First-principles data

We ran PBEsol on CsCl-type MgRh (Pm-3m) and found that its unit cell volume (Z = 1) is 29.30 Å³.
We ran HSE06+D3 on SiSe2 (P21/c) and found that its unit cell volume is 611.0 Å³, its number of formula units Z is 8 and its volume per atom is 25.46 Å³.
We ran r2SCAN+rVV10 on Sc2SbTe (P63/mmc) and found that its unit cell volume (8 atoms) is 201.9 Å³.
When BaSrSnO4 (barium strontium tin oxide) (Cmc21) is calculated with r²SCAN, the unit cell volume is 438.8 Å³, the number of atoms in the cell is 28 and the volume per atom is 15.67 Å³.
We ran PBEsol on intermetallic Sc3Fe2Cu (P4/mmm) and found that its unit cell volume is 91.30 Å³ and its number of atoms in the cell is 6.
When BeInGaSe4 (I-4) is calculated with r²SCAN, the unit cell volume (14 atoms) is 337.3 Å³.
We ran r²SCAN on Mg2Cu3P (magnesium copper phosphide) (P63/mmc) and found that its unit cell volume is 166.0 Å³ and its number of formula units Z is 2.
We ran MACE-MPA-0 (machine-learned potential) on CaZnSn (Pnma) and found that its unit cell volume (12 atoms) is 289.6 Å³ and its volume per atom is 24.13 Å³.
We ran r2SCAN+rVV10 on α-LiMgP and found that its unit cell volume is 213.5 Å³ and its number of formula units Z is 4.
When C40 NbSi2 (P6422) is calculated with PET-OMat-S (machine-learned potential), the unit cell volume (Z = 3) is 133.3 Å³.
We ran optB88-vdW on SnSe2 (tin selenide) (I4/mcm) and found that its unit cell volume (Z = 4) is 315.0 Å³ and its volume per atom is 26.25 Å³.
When Ga2PSb (Pmc21) is calculated with r²SCAN, the unit cell volume is 193.9 Å³ and the number of formula units Z is 2.
When rhombohedral Sb2Se3 is calculated with r2SCAN+D3(BJ), the unit cell volume (hexagonal axes, 15 atoms) is 404.9 Å³.
We ran r²SCAN on LiBa2CuAs2 (Pmma) and found that its unit cell volume is 313.2 Å³ and its number of formula units Z is 2.
We ran PBE on BaGa2Ge2 (barium gallium germanide) (I4/mmm) and found that its unit cell volume (10 atoms) is 241.4 Å³.
When Nb2B3 (niobium boride) (Cmcm) is calculated with PET-MAD-S 1.6 (machine-learned potential), the unit cell volume is 203.1 Å³ and the number of formula units Z is 4.
We ran PBEsol on ScNiC2 (scandium nickel carbide) (Amm2) and found that its unit cell volume (Z = 2) is 82.72 Å³.
When Ca2SnZrO6 (calcium tin zirconium oxide) (Fm-3m) is calculated with PBEsol (remark: doubtful), the unit cell volume (Z = 4) is 531.7 Å³ and the volume per atom is 13.29 Å³.
We ran TPSS on ordered In0.5Ga0.5N (Pmc21) and found that its unit cell volume (8 atoms) is 109.2 Å³.
When CaCd2Ga2N4 (calcium cadmium gallium nitride) (Cm) is calculated with PBEsol+D3, the unit cell volume is 244.3 Å³, the number of atoms in the cell is 18 and the volume per atom is 13.57 Å³.
When ordered TiTa0.5Nb0.5RuAl5 (I4/mmm) is calculated with PBEsol+SOC, the unit cell volume (32 atoms) is 484.8 Å³.
We ran PBE on Ta4Ge3 (tantalum germanide) (R3m) and found that its unit cell volume (hexagonal axes) is 365.0 Å³ and its number of formula units Z is 3.
When bowieite (Rh2S3) is calculated with PBEsol, the unit cell volume is 305.9 Å³, the number of formula units Z is 4 and the volume per atom is 15.29 Å³.
When Zn3CrN4 (Pmn21) is calculated with HSE06, the unit cell volume is 181.8 Å³, the number of formula units Z is 2 and the volume per atom is 11.36 Å³.
We ran r²SCAN on intermetallic SmCoIn5 (P4/mmm) and found that its unit cell volume (7 atoms) is 156.4 Å³ and its volume per atom is 22.34 Å³.
We ran r2SCAN+rVV10 on LuTe2 (P-3m1) and found that its unit cell volume (3 atoms) is 98.25 Å³.
When KNaS2O7 (P1) is calculated with r²SCAN, the unit cell volume is 164.8 Å³ and the number of atoms in the cell is 11.
When RbK6Li5Ba5Zn6GeF36 (Cm) is calculated with r²SCAN, the unit cell volume is 1622 Å³ and the number of formula units Z is 2.
We ran PBE on La3Mn3Sb4 (lanthanum manganese antimonide) (Fdd2) and found that its unit cell volume (Z = 8) is 2040 Å³.
When Na3TaO4 (sodium tantalum oxide) (C2/m) is calculated with HSE06, the unit cell volume is 464.3 Å³ and the number of formula units Z is 4.
We ran r²SCAN on Co3C2 (P-3m1) and found that its unit cell volume is 352.8 Å³ and its number of formula units Z is 8.
We ran r²SCAN on Ca7Bi3N2 (calcium bismuth nitride) (Cmmm) and found that its unit cell volume is 601.0 Å³ and its number of atoms in the cell is 24.